KFeGaF6 (space group C2/c) by r²SCAN+U -> ΔE_hull 14 meV/atom, ρ 3.33 g cm⁻³
KCaSbCl6 (space group P312) by r²SCAN+rVV10 -> ΔE_hull 36 meV/atom, atomisation energy per atom 3.45 eV per atom, ρ 2.49 g cm⁻³, formation energy with SOC -1.913 eV per atom
PdPuI6 (space group C2/m) by r²SCAN+rVV10 -> ΔE_hull 64 meV/atom, atomisation energy per atom 2.86 eV per atom, ρ 5.93 g cm⁻³, formation energy with SOC -0.746 eV per atom
titanium trisulphide (TiS3) (space group Cmcm) by r²SCAN+rVV10 -> ΔE_hull 5 meV/atom, atomisation energy per atom 4.69 eV per atom, ρ 3.17 g cm⁻³ [observed: TiS3 (P21/m): density = 3.22 g/cm³ (pycnometry)]
KSr3BiO6 (space group R-3c) by r2SCAN -> ΔE_hull 1 meV/atom, atomisation energy per atom 4.60 eV per atom, ρ 5.72 g cm⁻³, formation energy with SOC -2.232 eV per atom
ordered Cs2Se0.5S0.5 (space group P4/mmm) by r²SCAN+rVV10 -> ΔE_hull 18 meV/atom, atomisation energy per atom 2.76 eV per atom, ρ 3.86 g cm⁻³
Ti3SBr6Cl (space group P3m1) by r²SCAN+U+rVV10 -> ΔE_hull 18 meV/atom, ρ 4.00 g cm⁻³
BaTiSiO5 (space group C2/c) by r2SCAN -> ΔE_hull 70 meV/atom, atomisation energy per atom 6.43 eV per atom, ρ 4.68 g cm⁻³
C24H24Cl2N8O4Pt (space group P-1) by r²SCAN+rVV10 -> ΔE_hull 191 meV/atom, atomisation energy per atom 4.99 eV per atom, ρ 1.95 g cm⁻³, formation energy with SOC -0.230 eV per atom
Li2CaMoCl8 (space group P-1) by r²SCAN+U+rVV10 -> ΔE_hull 40 meV/atom, ρ 2.51 g cm⁻³
HoCrO3 (space group Pnma) by r²SCAN+U (remark: 4f levels left out) -> ΔE_hull 0.0 meV/atom, ρ 8.13 g cm⁻³, total magnetic moment μ_tot excluding 4f electrons 0.00 μB per formula unit
Ag2Al2GeO6 (space group C2/m) by r2SCAN -> ΔE_hull 50 meV/atom, atomisation energy per atom 5.11 eV per atom, ρ 5.56 g cm⁻³
ordered Rb0.5K1.5TeO3 (space group P321) by r2SCAN -> ΔE_hull 13 meV/atom, atomisation energy per atom 3.69 eV per atom, ρ 3.61 g cm⁻³, formation energy with SOC -1.611 eV per atom
UNpBr6 (space group C2/m) by r²SCAN+rVV10 -> ΔE_hull 106 meV/atom, atomisation energy per atom 4.23 eV per atom, ρ 5.47 g cm⁻³, formation energy with SOC -1.704 eV per atom
RhGeF6 (space group P-1) by r2SCAN -> ΔE_hull 26 meV/atom, atomisation energy per atom 3.98 eV per atom, ρ 4.89 g cm⁻³
Ba2N2Te (space group C2/m) by r²SCAN+rVV10 -> ΔE_hull 60 meV/atom, atomisation energy per atom 4.55 eV per atom, ρ 5.18 g cm⁻³, formation energy with SOC -1.238 eV per atom
CsCd3Br7 (space group C2/m) by r²SCAN+rVV10 -> ΔE_hull 72 meV/atom, atomisation energy per atom 2.56 eV per atom, ρ 5.10 g cm⁻³
CsTl5O8 (space group C2/m) by r2SCAN -> ΔE_hull 35 meV/atom, atomisation energy per atom 3.26 eV per atom, ρ 9.18 g cm⁻³, formation energy with SOC -0.816 eV per atom
BaSr2PbO5 (space group Immm) by r2SCAN -> ΔE_hull 47 meV/atom, atomisation energy per atom 4.88 eV per atom, ρ 6.47 g cm⁻³, formation energy with SOC -2.334 eV per atom
Tl2SrPu3O12 (space group C2/m) by r2SCAN -> ΔE_hull 96 meV/atom, atomisation energy per atom 5.09 eV per atom, ρ 7.82 g cm⁻³, formation energy with SOC -2.389 eV per atom
monoclinic celsian barium aluminum silicate by r2SCAN -> ΔE_hull 0.0 meV/atom, atomisation energy per atom 6.45 eV per atom, ρ 3.37 g cm⁻³ [observed: density = 3.42 g/cm³ (celsian, calculated from lattice constants, X-ray)]
PrNd4N5 (space group I4) by r2SCAN (remark: 4f levels left out) -> ΔE_hull 0.0 meV/atom, ρ 7.58 g cm⁻³
K2MoAs2O9 (space group P21/c) by r2SCAN -> ΔE_hull 0.0 meV/atom, atomisation energy per atom 4.57 eV per atom, ρ 3.49 g cm⁻³
C11H14O2S (space group P21) by r²SCAN+rVV10 -> ΔE_hull 177 meV/atom, atomisation energy per atom 4.68 eV per atom, ρ 1.43 g cm⁻³
KSbS3 (space group P21) by r²SCAN+rVV10 -> ΔE_hull 55 meV/atom, atomisation energy per atom 3.23 eV per atom, ρ 3.04 g cm⁻³, formation energy with SOC -0.637 eV per atom
NdDyH2I4 (space group P-6m2) by r²SCAN+rVV10 (remark: 4f levels left out) -> ΔE_hull 6 meV/atom, ρ 6.19 g cm⁻³, formation energy with SOC -1.400 eV per atom
Cs2Zn3SiP4 (space group C222) by r2SCAN -> ΔE_hull 0.0 meV/atom, atomisation energy per atom 2.89 eV per atom, ρ 4.27 g cm⁻³
scandium sesquitelluride (Sc2Te3) (space group P-31c) by r²SCAN+rVV10 -> ΔE_hull 0.0 meV/atom, atomisation energy per atom 4.63 eV per atom, ρ 5.24 g cm⁻³, formation energy with SOC -1.433 eV per atom [observed: Sc2Te3 (hexagonal): density = 5.29 g/cm³ (298 K); Sc2Te3 (phase not stated): cohesive energy = 4.38 eV per atom (heats of formation)]
(H3O)NO3·2H2O (space group P212121) by r²SCAN+rVV10 -> ΔE_hull 0.0 meV/atom, atomisation energy per atom 3.62 eV per atom, ρ 1.75 g cm⁻³ [observed: density = 1.583 g/cm³ (solid, 194 K)]
C10H8Cl3NOS (space group P-1) by r²SCAN+rVV10 -> ΔE_hull 295 meV/atom, atomisation energy per atom 4.74 eV per atom, ρ 1.71 g cm⁻³
MnFeCl4 (space group C2/m) by r²SCAN+U+rVV10 -> ΔE_hull 3 meV/atom, ρ 3.15 g cm⁻³
CaCo(CO3)2 (space group R-3) by r²SCAN+U -> ΔE_hull 3 meV/atom, ρ 3.39 g cm⁻³